First-principles data

| crystal | symmetry | method | result |
|---|---|---|---|
| Ga2ZnIr2Co2Fe | P4mm, tetragonal | BEEF-vdW | unit cell volume 104.3 Å³; number of atoms in the cell 8 |
| tetragonal germanium monophosphide | I4mm, tetragonal | HISS | unit cell volume 69.51 Å³; number of atoms in the cell 4; volume per atom 17.38 Å³ |
| Ca2BN2Cl | Pnma | PBEsol | unit cell volume 399.4 Å³; number of formula units Z 4 |
| RhMoHfTa | P4mm, tetragonal | PET-OMat-S (machine-learned potential) | unit cell volume 68.53 Å³; number of atoms in the cell 4 |
| α-quartz SiO2 | P3221 | PBE | unit cell volume (Z = 3) 120.0 Å³ |
| AlAsSiSe | P3m1, trigonal | LDA | unit cell volume (Z = 1) 92.34 Å³ |
| InAsO3 | Pnma, orthorhombic | HSE06 | unit cell volume 249.8 Å³; number of formula units Z 4; volume per atom 12.49 Å³ |
| In2Al2PSb3 | P-4m2 | HSE06 | unit cell volume (8 atoms) 237.6 Å³; volume per atom 29.70 Å³ |